First-principles data

Formula & Space group & Method & Result \\
\hline
PbRhPuO$_{6}$ & No. 163 & DFT (r2SCAN) & Rh–O nearest-neighbor distance 2.02 angstrom; Pu–O nearest-neighbor distance 2.03 angstrom; Pb–O nearest-neighbor distance 2.50 angstrom \\
CaNi$_{4}$Bi$_{12}$ & No. 204 & r²SCAN+rVV10 & Ni–Bi nearest-neighbor distance 2.66 angstrom; Ca–Bi nearest-neighbor distance 3.54 angstrom \\
Sc$_{7}$Sn$_{3}$ & No. 71 & DFT (r2SCAN) & Sc–Sn nearest-neighbor distance 2.90 angstrom; d$_{NN}$(Sc–Sc) 3.11 angstrom \\
NaTl2TiCl6 & P-1 & r²SCAN+U+rVV10 & Ti–Cl nearest-neighbor distance 2.41 angstrom; Na–Cl nearest-neighbor distance 2.67 angstrom; Tl–Cl nearest-neighbor distance 3.23 angstrom \\
Ir$_{2}$Ga & No. 10 & DFT (r2SCAN) & Ir–Ga nearest-neighbor distance 2.58 angstrom \\
Sr$_{2}$PdZn$_{4}$Si$_{3}$ & No. 115 & DFT (r2SCAN) & Zn–Si nearest-neighbor distance 2.47 angstrom; Pd–Zn nearest-neighbor distance 2.53 angstrom; Sr–Si nearest-neighbor distance 3.25 angstrom \\
Zr$_{2}$Ta & No. 12 & DFT (r2SCAN) & d$_{NN}$(Ta–Ta) 2.76 angstrom; Zr–Ta nearest-neighbor distance 2.96 angstrom \\
Y$_{3}$Sc$_{4}$Rh$_{4}$ & No. 71 & DFT (r2SCAN) & Sc–Rh nearest-neighbor distance 2.62 angstrom; Y–Rh nearest-neighbor distance 3.01 angstrom \\
strontium cyanate (SrC$_{2}$O$_{2}$N$_{2}$) & No. 161 & DFT (r2SCAN) & C–O nearest-neighbor distance 1.29 angstrom; C–N nearest-neighbor distance 1.34 angstrom; Sr–O nearest-neighbor distance 2.53 angstrom \\
Sr2AuGa5 & Cmcm & DFT (r2SCAN) & Au–Ga nearest-neighbor distance 2.58 angstrom; d$_{NN}$(Ga–Ga) 2.59 angstrom; Sr–Ga nearest-neighbor distance 3.22 angstrom; Sr–Au nearest-neighbor distance 3.30 angstrom \\
Ag$_{6}$ZnF$_{8}$ & No. 148 & DFT (r2SCAN) & Zn–F nearest-neighbor distance 2.02 angstrom; Ag–F nearest-neighbor distance 2.37 angstrom \\
Ba$_{2}$InSn$_{7}$ & No. 115 & DFT (r2SCAN) & d$_{NN}$(Sn–Sn) 2.92 angstrom; In–Sn nearest-neighbor distance 3.02 angstrom; Ba–Sn nearest-neighbor distance 3.76 angstrom \\
LiPdH & No. 123 & DFT (r2SCAN) & Li–H nearest-neighbor distance 1.96 angstrom; Pd–H nearest-neighbor distance 1.96 angstrom \\
Sr2MnWO6 & P21/c & r²SCAN+U & W–O nearest-neighbor distance 1.92 angstrom; Mn–O nearest-neighbor distance 2.16 angstrom; Sr–O nearest-neighbor distance 2.52 angstrom \\
LaPtAuIn & No. 216 & DFT (r2SCAN) & Au–In nearest-neighbor distance 3.07 angstrom; La–Pt nearest-neighbor distance 3.07 angstrom; Pt–In nearest-neighbor distance 3.07 angstrom \\
C$_{2}$H$_{7}$N$_{4}$SBr & No. 2 & r²SCAN+rVV10 & H–N nearest-neighbor distance 1.01 angstrom; C–N nearest-neighbor distance 1.32 angstrom; C–S nearest-neighbor distance 1.68 angstrom; H–Br nearest-neighbor distance 2.32 angstrom \\